DFT results

vdW-DF2 run on KRhAu3C6N6 [P312, #149] finished: density of states within about 0.4 eV of the Fermi level = 0.170 states/eV per atom, spin polarisation near the Fermi level = 94.47 %, largest spin moment on one atom = 0.754 μB
DFT-r2SCAN run on Zr5Te4 [I4/m, #87] finished: resistivity at 300 K (a) = 81 μΩ cm, resistivity at 300 K (c) = 86 μΩ cm
r²SCAN with HSE06 band edges run on Rh2O3(II)-type In2O3, zinc on the indium site finished: transition level above valence band (+2/+1) = 0.64 eV, transition level above valence band (+1/0) = 0.95 eV, transition level below conduction band (+1/0) = 1.53 eV, transition level above valence band (0/-1) = 1.15 eV, transition level below conduction band (0/-1) = 1.33 eV
r²SCAN+rVV10 run on Si2N2O (100) on a RbLuSe2 (10-14) substrate finished: shortest distance across = 2.06 Å
mBEEF run on TiPtAl2 [P4/mmm, #123] finished: formation energy = -0.89 eV/atom
DFT-HSE06 run on CeCu6O8Cl [Fm-3m, #225] finished: calculated gap of one spin = 2.72 eV
PET-OMat, harmonic, on a structure that the potential relaxed and DFT didn't run on Y2TiN2 [Cmm2] finished: lowest optical phonon at Γ (negative if imaginary) by a learned potential = 22 cm⁻¹, highest phonon at Γ without the LO shift by a learned potential = 618 cm⁻¹, lowest phonon among the waves that double the cell (negative if imaginary) by a learned potential = 11 cm⁻¹, most imaginary phonon (negative, or 0 if there is none) by a learned potential = 0 cm⁻¹, top of the phonon spectrum by a learned potential = 625 cm⁻¹, mean phonon frequency by a learned potential = 282 cm⁻¹
r²SCAN + spin-orbit coupling run on Y3ScO6 [Cmc21, #36], electrons as charge carriers finished: Seebeck coefficient at 900 K (doping 1e+18 per cm³) = -770 μV/K, Seebeck coefficient at 900 K (doping 1e+19 per cm³) = -572 μV/K, Seebeck coefficient at 900 K (doping 1e+20 per cm³) = -374 μV/K, Seebeck coefficient at 900 K (doping 1e+21 per cm³) = -174 μV/K
DFT-r2SCAN run on LaIrPtAl5 [Imm2, #44] finished: mean Bader charge (La) = 1.57 e, mean Bader charge (Ir) = -4.67 e, mean Bader charge (Pt) = -4.23 e, mean Bader charge (Al) = 1.47 e
r²SCAN+rVV10 run on Sr2NI [P63/mmc] finished: mean Bader charge (Sr) = 1.42 e, mean Bader charge (N) = -2.01 e, mean Bader charge (I) = -0.82 e
DFT-PBEsol run on NaInRuH6 [P312, #149] finished: bulk modulus = 42 GPa
r²SCAN shifted to the HSE06 gap + spin-orbit coupling run on C12H14Cl2I4N2Pb [P21/c] finished: calculated onset above band gap = 0.00 eV, onset of direct absorption at 10 per μm = 2.93 eV, direct absorption at 589 nm = 0.00 per μm, efficiency of an ideal solar cell 0.5 μm thick by direct absorption = 18.5 %
DFT-HSE06 run on β-Si3N4 [P63/m, #176], boron–magnesium complex (B_Si–Mg_Si) (remark: the host may rearrange around B_Si–Mg_Si(+1)) finished: net spin moment (charge +1) = 2 μB
DFT-r2SCAN run on FeCuAl2 [Fm-3m] finished: calculated band gap = 0.00 eV
r²SCAN+U+rVV10 run on K3Mn2I8 [R-3m, #166] finished: spin polarisation of current = 100 %
DFT-r2SCAN run on CrFe2Ir9 [P4/mmm] finished: electrons per atom (filled shells, Cr 3d) = 5.0, band centre from the Fermi level (filled shells, Cr 3d) = -2.54 eV, electrons per atom (filled shells, Fe 3d) = 6.5, band centre from the Fermi level (filled shells, Fe 3d) = -3.60 eV, electrons per atom (filled shells, Ir 5d) = 7.9, band centre from the Fermi level (filled shells, Ir 5d) = -3.61 eV
DFT-r2SCAN run on LaMgAl3 [I-4m2, #119] finished: reflectance (450 nm) = 62 %, reflectance (550 nm) = 57 %, reflectance (633 nm) = 59 %, reflectance (650 nm) = 59 %
DFT-r2SCAN run on ThSiSe [I4/mmm, #139] finished: elastic constant (C11) = 177 GPa, elastic constant (C12) = 50.9 GPa, elastic constant (C13) = 64.5 GPa, elastic constant (C33) = 146 GPa, elastic constant (C44) = 60.6 GPa, elastic constant (C66) = 71.3 GPa
r²SCAN + spin-orbit coupling run on YMoN3 [Ama2, #40] (remark: The undoped crystal's own electrons and holes change the coefficient by 10 μV/K or more up to 10¹⁸ per cm³ at 900 K, and the second set's often at heavier doping and lower temperature too. Those values hang on the gap, and on giving electrons and holes the same relaxation time. r2SCAN usually makes a gap too narrow. HSE06 gives these bands a gap of 1.98 eV) finished: undoped Seebeck coefficient with scattering by density of states (600 K) = -808 μV/K, undoped Seebeck coefficient with scattering by density of states (900 K) = -586 μV/K
r²SCAN + spin-orbit coupling run on Cs2SrCd2O4 [C2/m, #12] finished: valence spin splitting = 0.00 meV, valence spin splitting coefficient α = 0.00 eV Å, conduction spin splitting = 0.00 meV, conduction spin splitting coefficient α = 0.00 eV Å
r²SCAN+rVV10 run on (H3O)2HfF6 [C2/c, #15] finished: formation energy = -2.30 eV/atom
optPBE-vdW run on CaInSCl [R3m, #160] finished: lowest optical phonon at the zone centre (negative if imaginary) = 57.73 cm⁻¹
r²SCAN+rVV10 run on TaAs2 (100) on a SrUO4 (01-12) substrate (remark: this method failed a lab check: work of separation) finished: work of separation = 1.34 J/m²
DFT-r2SCAN run on TbNiAl [P-62m] finished: formation energy = -0.61 eV/atom
DFT-r2SCAN run on Nb4GeB2P [P-6m2, #187] finished: calculated band gap = 0.00 eV
DFT-r2SCAN run on MnFe6Si [Cmmm, #65] finished: energy of the cheapest swap of two unlike atoms = -0.04 eV
DFT-r2SCAN run on TbFe6Sn4 [R-3m, #166] (remark: 4f moments left out; the magnetic order is undecided) finished: largest atomic moment = 2.86 μB, magnetisation = 0.00 T, size of the spin polarisation at Fermi level = 0.00 %, lead of parallel spins over the best other order = -1 meV per magnetic atom
SG4 run on Sr2AgAl [P4/mmm, #123] finished: volume = 29.2 Å³/atom
DFT-r2SCAN run on CuCr4RhSe8 [F-43m, #216] finished: formation energy = -0.65 eV/atom
DFT-r2SCAN run on LaYMg2 [P4/mmm, #123] finished: mean Bader basin volume (La) = 32.5 Å³, mean Bader basin volume (Y) = 24.6 Å³, mean Bader basin volume (Mg) = 30.5 Å³
DFT-PBEsol run on LaPrNi4In2 [C2/m, #12] finished: mean distance from Pr to its 13 nearest neighbours = 3.102 Å, mean distance from La to its 13 nearest neighbours = 3.123 Å
DFT-HSE06 run on NiSnF4 [P-1, #2] finished: sizes of the largest moments within atomic spheres (Ni) = 1.76 μB